Computed values

DFT-r2SCAN gives BaCo2Al9 (space group P6/mmm, #191) a volume of the unit cell of 212.4 Å³, a number of formula units Z of 1 and a volume per atom of 17.70 Å³.

DFT (LDA) predicts that TiWNiAl (space group F-43m, #216) has a volume of the unit cell of 217.3 Å³ and a number of formula units Z of 4.

r2SCAN+SOC predicts that LaYPt2 (space group Amm2) has a cell volume V (8 atoms) of 189.0 Å³.

DFT-r2SCAN gives alpha-Zr (space group P63/mmc) a cell volume of 47.00 Å³, a number of atoms in the cell of 2 and a volume per atom of 23.50 Å³.

r2SCAN-L predicts that Ca3AlO (space group Pm-3m, #221) has a unit cell volume of 110.8 Å³, a number of formula units Z of 1 and a volume per atom of 22.16 Å³.

PET-OMat-S (machine-learned potential) gives GaFeO3 (space group R-3) a volume of the conventional unit cell (hexagonal axes, Z = 6) of 309.5 Å³.

PBEsol, at 300 K with vibrations, on the crystal relaxed again in that gives orthorhombic beryllium silicon nitride (space group Pna21, #33) a unit cell volume of 135.0 Å³, a number of atoms in the cell of 16 and a volume per atom of 8.440 Å³.

DFT-PBEsol predicts that PSb (space group R3m) has a conventional cell volume (hexagonal axes) of 134.5 Å³ and a number of atoms in the cell of 6.

r2SCAN+D3(BJ) gives Sr2Ca2IBr7 (space group Cm, #8) a unit cell volume of 866.9 Å³ and a number of formula units Z of 2.

rev-vdW-DF2 gives inverse spinel zinc orthostannate (space group Imma, #74) a volume of the unit cell (28 atoms) of 339.3 Å³.

DFT-r2SCAN gives Sc8Se3S4 (space group C2/m, #12) a unit cell volume of 591.0 Å³ and a number of formula units Z of 2.

AM05 predicts that InGaSb2 (space group Cm, #8) has a volume of the conventional unit cell of 202.7 Å³ and a number of formula units Z of 2.

rigid-ion Morse (force field) gives rock-salt barium oxide (space group Fm-3m, #225) a volume of the unit cell (8 atoms) of 166.5 Å³.

DFT-HSE06 gives Ca5Cd4Sn (space group P4/mmm, #123) a volume of the unit cell of 285.4 Å³ and a number of formula units Z of 1.

DFT-PBEsol predicts that Mg2SeS (space group Pmc21, #26) has a unit cell volume of 194.1 Å³ and a number of formula units Z of 2.

DFT-r2SCAN predicts that Gd2YNi3Al3 (space group Amm2, #38) has a unit cell volume (18 atoms) of 327.6 Å³.